Computed values

According to HSE, Ru on Hf's site in amorphous HfO2 (mean over sites) (remark: this method failed its lab check; a learned potential made the glass) has a (−/2−) CTL above the VBM of 3.47 eV and a (−/2−) CTL below the CBM of 2.14 eV. At the HSE level, $\mathrm{Li_{Cd}}$ in MgCd$_7$Te$_8$ (F-43m) (Wyckoff position 24g (0.0, 0.25, 0.25)) shows a (0/−) CTL above the VBM of 0.09 eV and a (0/−) CTL below the CBM of 1.67 eV. At the r²SCAN with HSE06 band edges level, $\mathrm{S_{Ga}}$ in Y$_3$GaS$_6$ (Cmc2$_1$) shows a (−/3−) CTL above the VBM of 1.98 eV and a (−/3−) CTL below the CBM of 1.12 eV. According to HSE, Rh vacancy in Sr6YRh(BO3)6 (R-3) has a (2−/3−) CTL above the VBM of 0.94 eV and a (2−/3−) CTL below the CBM of 3.45 eV. According to HSE, $\mathrm{Sn_{Mg}}$ in Mg$_6$SnO$_8$ (Fm-3m) (remark: further charges may be stable; The perfect crystal gains by a distortion that a defect or a carrier set off in another calculation, so it is probably unstable at 0 K, and these numbers are for the undistorted form) has a (2+/0) CTL above the VBM of 3.95 eV and a (2+/0) CTL below the CBM of 1.62 eV. According to HSE, $\mathrm{V_{Mo}}$ in alpha-Bi$_2$Mo$_3$O$_{12}$ (4e Wyckoff site, (x, y, z) = (0.26, 0.13, 0.8)) has a (−/2−) CTL above the VBM of 1.36 eV, a (−/2−) CTL below the CBM of 2.32 eV, a (2−/6−) CTL above the VBM of 2.67 eV and a (2−/6−) CTL below the CBM of 1.01 eV. At the HSE level, $\mathrm{V_{Te}}$ in sulvanite Cu$_3$NbTe$_4$ (P-43m) shows a (+/0) CTL above the VBM of 0.61 eV, a (+/0) CTL below the CBM of 0.91 eV, a (0/−) CTL above the VBM of 1.46 eV and a (0/−) CTL below the CBM of 0.06 eV. According to HSE, $\mathrm{H_{i}}$ in PtSnSe (Pca2$_1$) has a (+/0) CTL above the VBM of 0.64 eV and a (+/0) CTL below the CBM of 0.00 eV. According to HSE, La on Si's site in amorphous Si2N2O (mean over sites) (remark: this method failed its lab check in oxides; a learned potential made the glass) has a (0/−) CTL above the VBM of 0.86 eV and a (0/−) CTL below the CBM of 3.83 eV. At the r²SCAN with HSE06 band edges level, $\mathrm{H_{i}}$ in orthorhombic LaGaO$_3$ (Pnma) shows a (+/−) CTL above the VBM of 4.16 eV and a (+/−) CTL below the CBM of 1.26 eV. At the r²SCAN with HSE06 band edges level, Mg on Al's site in CuHg2AlS4 (I-4) shows a (0/−) CTL above the VBM of 0.07 eV and a (0/−) CTL below the CBM of 1.26 eV. At the r²SCAN+rVV10 with HSE06 band edges level, $\mathrm{S_{i}}$ in Ba$_3$TiS$_5$ (I4/mcm) shows a (2+/+) CTL above the VBM of 0.03 eV, a (2+/+) CTL below the CBM of 2.18 eV, a (+/0) CTL above the VBM of 0.32 eV, a (+/0) CTL below the CBM of 1.89 eV, a (0/2−) CTL above the VBM of 1.93 eV and a (0/2−) CTL below the CBM of 0.27 eV. At the r²SCAN+rVV10 with HSE06 band edges level, $\mathrm{H_{i}}$ in Na$_3$Tm$_2$InSe$_6$ (C2/m) (remark: 4f levels left out) shows a (+/−) CTL above the VBM of 1.62 eV and a (+/−) CTL below the CBM of 0.59 eV. At the HSE level, $\mathrm{V_{Dy}}$ in Dy$_2$ZnS$_4$ (Pnma) (4c site (0.23, 0.25, 0.49)) (remark: 4f levels left out) shows a (+/3−) CTL above the VBM of 1.32 eV and a (+/3−) CTL below the CBM of 2.00 eV. According to DD-RSH-CAM, $\mathrm{H_{i}}$ in chalcopyrite ZnSiAs$_2$ has a (+/−) CTL above the VBM of 0.90 eV and a (+/−) CTL below the CBM of 0.87 eV. At the HSE level, interstitial H in Li2Pt(IO3)6 (P3) (remark: further charges may be stable) shows a (+/0) CTL above the VBM of 2.41 eV, a (+/0) CTL below the CBM of 1.13 eV, a (0/−) CTL above the VBM of 2.59 eV and a (0/−) CTL below the CBM of 0.94 eV. At the r²SCAN with HSE06 band edges level, $\mathrm{As_{Si}}$ in Ba$_2$AgSi$_3$ (Fddd) (16f site at (0.12, 0.47, 0.12)) shows a (+/0) CTL above the VBM of 0.16 eV and a (+/0) CTL below the CBM of 0.01 eV. According to r²SCAN with HSE06 band edges, $\mathrm{F_{Ge}}$ in zinc-blende GeSi has a (+/0) CTL above the VBM of 0.27 eV, a (+/0) CTL below the CBM of 0.83 eV, a (0/−) CTL above the VBM of 0.56 eV and a (0/−) CTL below the CBM of 0.53 eV. According to HSE, $\mathrm{V_{N}}$ in Si(CN$_2$)$_2$ (Pn-3m) (remark: The perfect crystal gains by a distortion that a defect or a carrier set off in another calculation, so it is probably unstable at 0 K, and these numbers are for the undistorted form; From another starting structure this defect rearranged the whole cell, so a lower form exists, its energies are upper limits, and its levels may be wrong) has a (+/0) CTL above the VBM of 3.01 eV, a (+/0) CTL below the CBM of 2.57 eV, a (0/−) CTL above the VBM of 4.00 eV and a (0/−) CTL below the CBM of 1.58 eV. At the DD-RSH-CAM level, $\mathrm{Zr_{Lu}}$ in Fr$_3$Lu(PO$_4$)$_2$ (P-3m1) shows a (+/0) CTL above the VBM of 6.18 eV, a (+/0) CTL below the CBM of 2.05 eV, a (0/−) CTL above the VBM of 7.60 eV and a (0/−) CTL below the CBM of 0.63 eV. At the r²SCAN with HSE06 band edges level, $\mathrm{Co_{Nb}}$ in β-NbON (remark: further charges may be stable) shows a (+/0) CTL above the VBM of 0.63 eV, a (+/0) CTL below the CBM of 2.13 eV, a (0/−) CTL above the VBM of 1.17 eV, a (0/−) CTL below the CBM of 1.59 eV, a (−/2−) CTL above the VBM of 1.48 eV and a (−/2−) CTL below the CBM of 1.28 eV. According to r²SCAN+rVV10 with HSE06 band edges, $\mathrm{V_{Ag}}$ in AgInTeS (Cc) has a (0/−) CTL above the VBM of 0.04 eV and a (0/−) CTL below the CBM of 1.11 eV. According to r²SCAN with HSE06 band edges, $\mathrm{Ca_{Ge}}$ in CaGeSiO$_5$ (C2/c) has a (−/2−) CTL above the VBM of 2.31 eV and a (−/2−) CTL below the CBM of 3.41 eV. At the r²SCAN with HSE06 band edges level, interstitial H in Cu2CdSiSe3S (Cm) shows a (+/−) CTL above the VBM of 0.94 eV and a (+/−) CTL below the CBM of 0.73 eV.